Calculated properties

Rb₂ZnPd₂O₆ [C2/m, no. 12] by r2SCAN meta-GGA => energy of formation -1.09 eV per atom
Nb₃Pd₄C₃ [I4/mmm, no. 139] by r2SCAN meta-GGA => energy of formation -0.24 eV per atom
La₃Mg₂Pd₂Si₄ [Immm, no. 71] by r2SCAN meta-GGA => energy of formation -0.82 eV per atom
TmPt₂B [P6₂22, no. 180] by r2SCAN meta-GGA => energy of formation -1.12 eV per atom